Simulation summary

Formula & Symmetry & Functional & Result & expt. \\
\hline
tricopper antimonide & Pm-3m, no. 221 & MS-PBEl & E$_{form}$ 0.1 eV/atom & Cu3Sb (phase not stated): formation enthalpy = -2.5 kcal/mol (298 K) \\
Er$_{5}$Si$_{3}$C & P6$_{3}$/mcm, no. 193 & r²SCAN & orbital-resolved DOS at E$_{F}$ for Er 5d (eV⁻¹ per Er atom) 0.66; orbital-resolved DOS at E$_{F}$ for Si 3p (eV⁻¹ per Si atom) 0.62; orbital-resolved DOS at E$_{F}$ for C 2p (eV⁻¹ per C atom) 0.73 & - \\
Hg$_{2}$TlI & Cmcm, no. 63 & r2SCAN+rVV10 & crystal density 9.24 g/cm^3; cohesive energy (E$_{coh}$) 1.63 eV/atom & - \\
LaGdS$_{3}$ & Pnma, no. 62 & r²SCAN & electron DOS effective mass 0.48 m₀; electron effective density of states (Nc) at 300 K 8.3e+18 cm^-3; spacing of the two lowest conduction bands in the spin channel of the CBM 0.45 eV; hole effective mass 1.3 m₀; hole DOS mass m$_{dh}$ 2.6 m₀; effective density of states for holes at T = 300 K 1.1e+20 cm^-3 & - \\